Calculated properties

## Cs4PdSn4 in P3
DFT-r2SCAN results
unit cell volume (9 atoms): 406.4 Å³

## Pt2Rh3Al5 in P4/mmm
DFT-PBEsol results
unit cell volume: 136.2 Å³
number of formula units Z: 1

## SnCd2Zn3Te6 in P3m1
PET-OMat-S (machine-learned potential) results
unit cell volume (12 atoms): 410.7 Å³

## InGaAl2P4 in Amm2
DFT-r2SCAN results
unit cell volume (16 atoms): 347.2 Å³
volume per atom: 21.70 Å³

## InGa3Te2Se2 in R3m
rVV10 results
unit cell volume (hexagonal axes): 713.4 Å³
number of formula units Z: 3

## Sr2Co4CuSb3 in P-4m2
DFT-r2SCAN results
unit cell volume (Z = 1): 199.1 Å³
volume per atom: 19.91 Å³

## Co3Si in P6_3/mmc
PET-MAD-S 1.6 (machine-learned potential) results
unit cell volume: 80.94 Å³
number of formula units Z: 2
volume per atom: 10.12 Å³

## Ir2ZnAl in P4/mmm
DFT-HSE06 results
unit cell volume (4 atoms): 53.65 Å³

## Hf2Ti3Rh in R-3m
OFR2 results
unit cell volume (hexagonal axes, 18 atoms): 317.2 Å³
volume per atom: 17.62 Å³

## NaLi2AcSb2 in P-3m1
PET-OMat-S (machine-learned potential) results
unit cell volume (Z = 1): 156.4 Å³

## double perovskite Ba2MgUO6
DFT-HSE06 results
unit cell volume (Z = 4): 586.8 Å³

## Y3CuGeSe7 in P6_3
DFT-r2SCAN results
unit cell volume: 564.2 Å³
number of formula units Z: 2
volume per atom: 23.51 Å³

## LuAuSi in P-6m2
DFT-PBEsol results
unit cell volume: 111.7 Å³
number of atoms in the cell: 6

## CsGeTeS2 in P1
DFT-r2SCAN results
unit cell volume (Z = 2): 360.9 Å³

## MgZnPo2 in I-42d
r2SCAN+rVV10 results
unit cell volume: 539.2 Å³
number of formula units Z: 4

## TaFe2Co3Sb3 in Imm2
DFT-r2SCAN results
unit cell volume (Z = 2): 300.4 Å³
volume per atom: 16.69 Å³